DFT results

formula, space group, system, functional, result
AgLi2PS4, "I-42m, no. 121", -, rSCAN, calculated lowest direct band-gap energy E_dir 2.961 eV
BaSrCuGa, R3m, -, r2SCAN+rVV10, absolute value of the nuclear quadrupole coupling constant of strontium 8.79 MHz; frequency of the uppermost Sr NQR line 1.46 MHz; EFG tensor eigenvalue Vzz for Cu 5.86 ×10²¹ V/m²; ηQ(Cu) 0.00; absolute value of the nuclear quadrupole coupling constant of copper 31.2 MHz; frequency of the uppermost Cu NQR line 15.6 MHz
AgMg2InTe4, "I-42m, no. 121", -, r2SCAN+rVV10, ΔHf -0.67 eV atom⁻¹
D019 Mg3Sn(0001), -, terminated by Mg3Sn over Mg3Sn, r²SCAN, out-of-plane displacement of outer magnesium atoms (positive away from the slab centre) -0.02 Å; out-of-plane displacement of outer tin atoms (positive away from the slab centre) -0.05 Å
CuBeAsO4, "I-4, no. 82", -, HSE06, calculated smallest direct gap 2.58 eV; calculated band gap in the presence of spin-orbit coupling 2.20 eV
Mg3(PO4)2·8H2O, C2/c, -, r2SCAN+rVV10, shear modulus 26 GPa; Young's modulus 68 GPa
Rb2NaAlSb2, Ibam, -, r2SCAN+rVV10 shifted to the HSE06 gap, calculated absorption edge offset above Eg 0.36 eV; threshold energy for direct absorption of 10 per micrometer 2.29 eV; direct optical absorption coefficient α at λ = 589 nm 2.6 per μm; maximum theoretical PV efficiency for a 0.5-micrometer-thick absorber (direct absorption only) 17.4 %
BaLa2PtO5, "P4/mbm, no. 127", -, r²SCAN, ΔHf -2.90 eV atom⁻¹